Within r2SCAN meta-GGA, A15 GaMo₃ is found to have an elastic modulus c11 of 454 GPa, an elastic modulus c12 of 138 GPa and an elastic modulus c44 of 110 GPa.

Within r2SCAN meta-GGA, Bi₂Mg₆AsN (Fm-3m) is found to have a conduction-band density-of-states effective mass of 0.051 mₑ, a Nc at 300 K of 2.9e+17 per cm³, an energy separation to the next conduction band of 0.27 eV, a hole mass of 0.42 mₑ, a mh* (DOS) of 1.3 mₑ and an effective DOS Nv (T = 300 K) of 3.6e+19 per cm³.

Within r2SCAN+rVV10, TaInTl₂Cl₈ (P2/m) is found to have a conduction-band density-of-states effective mass of 1.9 mₑ, a Nc at 300 K of 6.5e+19 per cm³, an energy separation to the next conduction band of 0.00 eV, a hole mass of 0.63 mₑ, a mh* (DOS) of 2.1 mₑ and an effective DOS Nv (T = 300 K) of 7.6e+19 per cm³.

Within DFT (PBEsol), Ga₂Ca₅P₄ (Cmce) (at 4 GPa) is found to have a mean atomic volume of 23.8 Å^3/atom.

Within r2SCAN meta-GGA, Mg₂BaF₈ (C2/m) is found to have a zz component of the Ba electric-field-gradient tensor in its principal axis system of -5.92 ×10²¹ V/m², a η of the EFG at Ba of 0.38, an abs(CQ) for Ba of 33.8 MHz, a highest-frequency Ba NQR line of 17.3 MHz, a zz component of the Mg electric-field-gradient tensor in its principal axis system of 1.41 ×10²¹ V/m² and a η of the EFG at Mg of 0.72.

Within r2SCAN meta-GGA, RuFeLaGe₂ (I-4m2) is found to have a formation enthalpy of -0.56 eV per atom.

Within r2SCAN meta-GGA, Ta₂ZrHfN₆ (Amm2) is found to have a mean atomic volume of 11.1 Å^3/atom.

MoMg₃N₄ (C2/m) (at T = 600 K) was studied in r2SCAN meta-GGA, where its lattice thermal conductivity equals 8.1 W/mK, its isotopically pure κph equals 8.2 W/mK, its κL at 100 nm grain size equals 5.5 W/mK, its thermal diffusivity α (lattice only) equals 2.6 mm²/s, its constant-volume heat capacity equals 3.08 MJ/(m³ K) and its heat-capacity-weighted anharmonic phonon linewidth as a percentage of frequency equals 2.7.

Within r2SCAN+rVV10, Cd₂GeAs₄(001) on top of SrTe(100) is found to have a work of separation W_sep of 0.356 J m⁻², a d_min (film–substrate) of 3.01 angstrom and an interface dipole (ID) of 0.926 eV.

Within HSE06 hybrid DFT, hexagonal SmH₃ (P-3c1) is found to have an equilibrium electron-hole pair density of the undoped crystal at 300 K of 1.5e+15 per cm³, an equilibrium electron-hole pair density of the undoped crystal at 600 K of 2.7e+17 per cm³ and an equilibrium electron-hole pair density of the undoped crystal at 900 K of 2e+18 per cm³.

Within r2SCAN meta-GGA, scheelite-type VHoO₄ is found to have a VB1–VB2 splitting of 0.00 eV.

HfSe₂S (P2₁/m) was studied in G0W0 with spin-orbit coupling, where its calculated VBM–CBM gap equals 1.36 eV.

Nb₂Zr₃Ge₃ (C2/m) was studied in r2SCAN meta-GGA, where its ρ_calc equals 7.65 g/cm3, its formation energy ΔEcp relative to the most competing phases equals 92 meV/atom, its cohesive energy per atom equals 5.93 eV per atom and its Fermi-level density of states equals 0.48 per eV per atom.

Within r2SCAN meta-GGA, AmAlBa₂O₅ (P2₁) is found to have a total magnetic moment per atom of 0.67 Bohr magnetons per atom.

C₁₃H₁₂Cl₂N₄OPb (P-1) was studied in r2SCAN+rVV10, where its minimum Pb–N interatomic distance equals 2.59 angstrom.

Within r2SCAN+rVV10, Ba3Ga2Sb4 (C2/c) is found to have a B/G of 2.18, a speed of sound (longitudinal) of 3.24 km s⁻¹, a transverse wave speed cT of 1.73 km s⁻¹, a Debye sound velocity vD of 1.93 km s⁻¹, a ΘD of 175 K and a theoretical minimum κL of 0.34 W/mK.

Within r2SCAN+rVV10, glassy Ge₃₆Sb₃₂Te₃₂ (remark: a learned potential made the glass) is found to have a harmonic heat capacity at 100 K of 0.182 J g⁻¹ K⁻¹, a harmonic heat capacity at 150 K of 0.207 J g⁻¹ K⁻¹, a harmonic heat capacity at 200 K of 0.219 J g⁻¹ K⁻¹, a harmonic heat capacity at 250 K of 0.224 J g⁻¹ K⁻¹, a harmonic heat capacity at 300 K of 0.227 J g⁻¹ K⁻¹ and a harmonic heat capacity at 400 K of 0.231 J g⁻¹ K⁻¹.

Within PET-OMAD-S (machine-learned potential), ZnMg₅Se₂Te₄ (P3m1) is found to have a lowest ω_opt(Γ) (< 0 if imaginary) of 19.18 1/cm.

Mg6Pd2Au (P42/mnm) was studied in r2SCAN meta-GGA, where its density of states at the Fermi level with spin-orbit coupling equals 0.28 per eV per atom.

glassy SiO₂–Al₂O₃–P₂O₅ (55.1 mol% SiO₂, 26.8 mol% Al₂O₃, 18.1 mol% P₂O₅) was studied in r2SCAN+rVV10 (remark: a learned potential made the glass), where its volumetric mass density equals 2.472 g/cm3, its tensile modulus equals 70.551 GPa, its average cation CN equals 4.073, its average bond length equals 1.652 angstrom and its energy of formation from the elements equals -2.886 eV per atom.

Within r2SCAN meta-GGA, SrLi₄N₂ (I4₁/amd) is found to have a frequency of the most intense IR-active phonon of 346 1/cm, an intensity of the strongest IR band of 1198 km/mol, a sum of IR intensities of 4309 km/mol and a frequency of the highest polar LO mode of 754 1/cm.

Within r2SCAN+U, CrPtLiO₄ (P4₁22) is found to have a formation enthalpy of -1.73 eV per atom.

Within HSE06 + spin-orbit coupling, conduction electrons in CaH₄P₂O₈ (P-1) is found to have a S at carrier concentration 1e+18 cm⁻³ and T = 300 K of -406 uV/K, a S at carrier concentration 1e+19 cm⁻³ and T = 300 K of -215 uV/K and a S at carrier concentration 1e+20 cm⁻³ and T = 300 K of -70 uV/K.

Within r2SCAN meta-GGA, NbY₆O₁₂ (R-3) is found to have an effective hole mass parallel to the ab plane of 8.0 mₑ and a mh* along c of 7.2 mₑ.